Calculated properties

| compound | symmetry | system | theory | result |
|---|---|---|---|---|
| Ca2NiZn | R3m | - | r²SCAN+rVV10 | Fermi-level density of states 0.59 per eV per atom |
| Tc$_{2}$MnBe$_{16}$ | R3m | neutral technetium vacancy defect, Wyckoff 3a, (x, y, z) = (0, 0, 0.33), Tc-rich chemical potentials | r2SCAN meta-GGA | defect formation enthalpy ΔH$_{f}$ 2.66 eV |
| scheelite SrWO4 | I41/a | N on O's site | HSE06 hybrid DFT | transition level ε(+3/+2) measured from the VBM 0.93 eV; transition level ε(+3/+2) measured down from the CBM 5.11 eV; transition level ε(+2/+1) measured from the VBM 1.81 eV; transition level ε(+2/+1) measured down from the CBM 4.24 eV; transition level ε(+1/0) measured from the VBM 1.88 eV; donor ionization energy (+1/0) 4.17 eV |
| Mo$_{2}$IrNi | P4/mmm | - | DFT (PBEsol) | mean atomic volume 13.7 Å^3/atom |